- MnAu3S4 (space group I-42m, tetragonal): MACE-MPA-0 (machine-learned potential) (remark: doubtful: it relaxed to a cell whose proportions differ from the given one's by over 8%) highest zone-centre vibration of the computed cell 260.9 cm⁻¹
- Ga3AlBAs5 (space group Imm2, orthorhombic): DFT-r2SCAN formation energy -0.3 eV/atom